compound & symmetry & method & remark & result \\
\hline
Cs2SnSb2 & Ibam, orthorhombic & r²SCAN+rVV10 & - & field gradient Vzz (Cs) 6.92 ×10²¹ V/m²; field gradient's asymmetry (Cs) 0.48; quadrupole coupling size (Cs) 0.574 MHz; highest NQR line (Cs) 0.120 MHz; field gradient Vzz (Sn) 0.53 ×10²¹ V/m²; field gradient's asymmetry (Sn) 0.09 \\
Sc2NbRu3 & Cmmm, orthorhombic & r2SCAN & - & unscreened plasma energy of free electrons 5.25 eV; least unscreened plasma energy over polarisations 4.69 eV; lowest plasmon 11.51 eV; sunlight absorbed by an opaque piece 44 %; daylight through a 10 nm film 17 %; width of hyperbolic range 0.00 eV \\
InCrO4F & C2/m, monoclinic & r2SCAN & - & electron density of states mass 5.6 m_e; effective density of conduction states at 300 K 3.3e+20 per cm³; distance to the next conduction band 0.36 eV; hole mass 4.1 m_e; hole density of states mass 4.5 m_e; effective density of valence states at 300 K 2.4e+20 per cm³ \\
CoPtFe6 & P-6m2 & PET-OMat-S (machine-learned potential) & not the ground state; without LO-TO splitting & highest zone-center phonon 279 cm-1 \\
BaZn3Sn3 & R-3m, rhombohedral & r2SCAN & - & unscreened plasma energy of free electrons 2.28 eV; least unscreened plasma energy over polarisations 1.43 eV; lowest plasmon 11.53 eV; sunlight absorbed by an opaque piece 42 %; daylight through a 10 nm film 22 %; width of hyperbolic range 0.00 eV \\
W2Mn3Si & P63/mmc, hexagonal & r2SCAN & - & permittivity at 633 nm (ε1) 3.1; permittivity at 633 nm (ε2) 30 \\
half-Heusler TaFeSb & - & r2SCAN & - & electron density of states mass 0.80 m_e; effective density of conduction states at 300 K 1.8e+19 per cm³; distance to the next conduction band 0.27 eV; hole mass 0.99 m_e; hole density of states mass 4.0 m_e; effective density of valence states at 300 K 2e+20 per cm³ \\
Li3La3InSi2 & P-62m, hexagonal & r2SCAN & - & electrons per atom (filled shells, La 5d) 2.1; band centre from the Fermi level (filled shells, La 5d) -1.48 eV; electrons per atom (filled shells, La 4f) 0.1; band centre from the Fermi level (filled shells, La 4f) -0.86 eV; electrons per atom (filled shells, In 5s) 1.3; band centre from the Fermi level (filled shells, In 5s) -5.05 eV \\